Simulation summary

Task: estimate the HSE06 + SOC result for n-type conduction in Al₃GaN₄ (Pm, monoclinic).
Answer: highest power factor over relaxation time (300 K) 2.2 ×10¹⁰ W/(m K² s), highest power factor over relaxation time (600 K) 6.1 ×10¹⁰ W/(m K² s) and highest power factor over relaxation time (900 K) 11 ×10¹⁰ W/(m K² s)

Task: estimate the DFT (r2SCAN) result for Al₂Ag₄MgY (R3̄m, rhombohedral).
Answer: mean Bader basin volume (Y) 15.9 Å³, mean Bader basin volume (Mg) 5.7 Å³, mean Bader basin volume (Ag) 24.7 Å³ and mean Bader basin volume (Al) 14.3 Å³

Task: estimate the DFT (r2SCAN) result for Zr₄SiC₂S (P6̄m2, hexagonal).
Answer: interband ε2 (0.5 eV) 41, interband ε2 (0.75 eV) 31, interband ε2 (1 eV) 29, interband ε2 (1.25 eV) 27, interband ε2 (1.5 eV) 26 and interband ε2 (2 eV) 15

Task: estimate the DFT (r2SCAN) result for tau-Sn₂Ni₂₁B₆.
Answer: log moment slope with log volume 2.87 and hydrostatic bulk modulus 235 GPa

Q: What does DFT (r2SCAN) give for HfScN (P6̄m2, hexagonal)?
A: The shear modulus is 84 GPa and the Young's modulus is 208 GPa.

Task: estimate the MACE-MPA-0 (machine-learned potential) result for Pb₃Sn₃Si₄Ge₂ (Cm, monoclinic).
Answer: bulk modulus 42 GPa

Q: What does DD-RSH-CAM give for ZrSeS₄ (P2/m, monoclinic)?
A: The computed smallest direct gap is 1.583 eV.

Q: What does hybrid DFT (HSE06) give for BiTl₂F₅ (Immm, orthorhombic)?
A: The computed band gap is 4.68 eV.